compound & symmetry & theory & total magnetic moment per atom [μB per atom] \\
\hline
Ba$_{2}$AgF$_{7}$ & C2/m, #12 & DFT (r2SCAN) & 0.00 \\